Gd3 O7 Ru1 (Cmc2₁, No. 36) | r²SCAN | ω_max: 786 cm^-1 | mean vibrational frequency: 317 cm^-1 | Debye temperature θ_D from the average phonon frequency: 609 K | max. phononic bandgap width: 0 cm^-1 | ZPE: 59.0 meV atom⁻¹ | specific heat at constant volume at 298 K: 0.321 J/(g K)
Ca5FeSi6O18 (P-1) | r²SCAN+U | ω_max: 1129 cm^-1 | frequency of the uppermost LO branch as q → 0: 1125 cm^-1 | mean vibrational frequency: 457 cm^-1 | Debye temperature θ_D from the average phonon frequency: 877 K | max. phononic bandgap width: 138 cm^-1 | ZPE: 85.0 meV atom⁻¹
F6 Hf1 Sr1 (P2₁/c, No. 14) | r²SCAN | ω_max: 618 cm^-1 | mean vibrational frequency: 255 cm^-1 | Debye temperature θ_D from the average phonon frequency: 488 K | max. phononic bandgap width: 14 cm^-1 | ZPE: 47.3 meV atom⁻¹ | specific heat at constant volume at 298 K: 0.449 J/(g K)
Nb1 O25 Ta9 (I4̄, No. 82) | r²SCAN | ω_max: 1059 cm^-1 | mean vibrational frequency: 372 cm^-1 | Debye temperature θ_D from the average phonon frequency: 713 K | ZPE: 69.2 meV atom⁻¹ | specific heat at constant volume at 298 K: 0.310 J/(g K)
CdHPO3 (R-3) | r²SCAN | ω_max: 2485 cm^-1 | mean vibrational frequency: 595 cm^-1 | Debye temperature θ_D from the average phonon frequency: 1142 K | max. phononic bandgap width: 1310 cm^-1 | ZPE: 110.7 meV atom⁻¹ | specific heat at constant volume at 298 K: 0.482 J/(g K)
Co1 Mn3 O8 (R3̄m, No. 166) | r²SCAN+U+rVV10 | ω_max: 695 cm^-1 | frequency of the uppermost LO branch as q → 0: 695 cm^-1 | mean vibrational frequency: 447 cm^-1 | Debye temperature θ_D from the average phonon frequency: 857 K | max. phononic bandgap width: 0 cm^-1 | ZPE: 83.0 meV atom⁻¹
Cu1 Mg4 O5 (I4/mmm, No. 139) | r²SCAN (remark: has imaginary modes; may be too low, without LO-TO splitting) | ω_max: 658 cm^-1
Ba1 Ca2 O12 Y6 (P6̄, No. 174) | r²SCAN | ω_max: 635 cm^-1 | frequency of the uppermost LO branch as q → 0: 633 cm^-1 | mean vibrational frequency: 291 cm^-1 | Debye temperature θ_D from the average phonon frequency: 558 K | max. phononic bandgap width: 35 cm^-1 | ZPE: 54.1 meV atom⁻¹
B2 Mn1 O6 Zr1 (R3̄, No. 148) | r²SCAN+U | ω_max: 1373 cm^-1 | frequency of the uppermost LO branch as q → 0: 1373 cm^-1 | mean vibrational frequency: 516 cm^-1 | Debye temperature θ_D from the average phonon frequency: 990 K | max. phononic bandgap width: 254 cm^-1 | ZPE: 96.0 meV atom⁻¹
Au1 S1 Te2 (P1̄, No. 2) | r²SCAN+rVV10 | ω_max: 258 cm^-1
Zn2Ni3O8 (C2/m) | r²SCAN+U | ω_max: 730 cm^-1 | frequency of the uppermost LO branch as q → 0: 722 cm^-1 | mean vibrational frequency: 422 cm^-1 | Debye temperature θ_D from the average phonon frequency: 810 K | max. phononic bandgap width: 0 cm^-1 | ZPE: 78.5 meV atom⁻¹
As2 Ca2 O1 Sr2 (I4/mmm, No. 139) | r²SCAN+rVV10 | ω_max: 456 cm^-1 | frequency of the uppermost LO branch as q → 0: 431 cm^-1 | mean vibrational frequency: 176 cm^-1 | Debye temperature θ_D from the average phonon frequency: 337 K | max. phononic bandgap width: 25 cm^-1 | ZPE: 32.6 meV atom⁻¹
Nb5Ge3 (I4/mcm) | r²SCAN | ω_max: 319 cm^-1 | mean vibrational frequency: 193 cm^-1 | Debye temperature θ_D from the average phonon frequency: 370 K | max. phononic bandgap width: 0 cm^-1 | ZPE: 35.9 meV atom⁻¹ | specific heat at constant volume at 298 K: 0.271 J/(g K)
Ca3 Nb1 O6 (P2₁/c, No. 14) | r²SCAN (remark: has imaginary modes; may be too low, without LO-TO splitting) | ω_max: 724 cm^-1
graţianite (Bi₂MnS₄) | r²SCAN | ω_max: 304 cm^-1 | frequency of the uppermost LO branch as q → 0: 304 cm^-1
Cs3BiSe3 (P213) | r²SCAN+rVV10 | ω_max: 198 cm^-1 | frequency of the uppermost LO branch as q → 0: 198 cm^-1 | mean vibrational frequency: 81 cm^-1 | Debye temperature θ_D from the average phonon frequency: 155 K | max. phononic bandgap width: 52 cm^-1 | ZPE: 15.0 meV atom⁻¹